{"formula": "Cs₂ZrI₅Br", "sg": "I4mm", "xc": "r2SCAN+rVV10", "per-atom electron population of the occupied Cs(5p) states": 6.0, "centroid of the occupied Cs 5p PDOS (E_VBM = 0) [eV]": -7.49, "per-atom electron population of the occupied Zr(4d) states": 2.6, "per-atom electron population of the occupied I(5p) states": 5.4, "centroid of the occupied I 5p PDOS (E_VBM = 0) [eV]": -1.47, "per-atom electron population of the occupied Br(4p) states": 5.4}
{"formula": "Mn₃OF₅", "sg": "P2/m", "xc": "r2SCAN+U", "per-atom electron population of the occupied Mn(3d) states": 5.0, "centroid of the occupied Mn 3d PDOS (E_VBM = 0) [eV]": -3.31, "per-atom electron population of the occupied O(2p) states": 5.1, "centroid of the occupied O 2p PDOS (E_VBM = 0) [eV]": -3.62, "per-atom electron population of the occupied F(2p) states": 5.7, "centroid of the occupied F 2p PDOS (E_VBM = 0) [eV]": -5.69}